Mg2TiB6 [P6/mmm], spin-orbit: if heavy; r²SCAN with the coupling to phonons; Sommerfeld coefficient γ (r2SCAN, SOC-corrected where applicable): 5.54 mJ/(mol K²)
La6ZnSi2 [Ama2], spin-orbit: if heavy; r²SCAN with the coupling to phonons; Sommerfeld coefficient γ (r2SCAN, SOC-corrected where applicable): 52.11 mJ/(mol K²)
Pd5TlAs [P4/mmm]; Eliashberg theory (on r²SCAN's linear response, with PBEsol's spin-orbit correction); Sommerfeld coefficient γ (r2SCAN, SOC-corrected where applicable): 2.80 mJ/(mol K²); anisotropic Migdal–Eliashberg critical temperature Tc (r²SCAN, SOC-corrected where applicable): 0.0 K; EPC constant λ: 0.12; isotropic Eliashberg Tc (r2SCAN, SOC-corrected where applicable): 0.0 K; λ⟨ω²⟩ (r2SCAN, with any SOC correction): 27 meV²; logarithmic average phonon frequency ω_log: 12.1 meV
LaThN2 [R-3m]; Eliashberg theory (on r²SCAN's linear response, with PBEsol's spin-orbit correction); Sommerfeld coefficient γ (r2SCAN, SOC-corrected where applicable): 4.67 mJ/(mol K²); anisotropic Migdal–Eliashberg critical temperature Tc (r²SCAN, SOC-corrected where applicable): 1.5 K; EPC constant λ: 0.47; superconducting Tc within the isotropic approximation to Eliashberg theory: 1.4 K; defect-free London length λL calculated with r2SCAN, including the spin-orbit correction if any: 50 nm; r2SCAN superconducting coherence length in the clean limit, including any spin-orbit correction: 465 nm
Y2RuOs3 [P6_3/mmc]; Eliashberg theory (on r²SCAN's linear response, with PBEsol's spin-orbit correction); Sommerfeld coefficient γ (r2SCAN, SOC-corrected where applicable): 30.16 mJ/(mol K²); anisotropic Migdal–Eliashberg critical temperature Tc (r²SCAN, SOC-corrected where applicable): 10.6 K; electron-phonon mass enhancement parameter λ at the r2SCAN level, after any spin-orbit coupling correction: 1.06; isotropic Eliashberg Tc (r2SCAN, SOC-corrected where applicable): 9.8 K; r2SCAN pairing gap variation over the Fermi surface, with spin-orbit correction if any: 38 %; defect-free London length λL calculated with r2SCAN, including the spin-orbit correction if any: 82 nm
YCu4Si3 [P4/mmm]; r²SCAN with the coupling to phonons; Sommerfeld coefficient γ (r2SCAN, SOC-corrected where applicable): 7.39 mJ/(mol K²)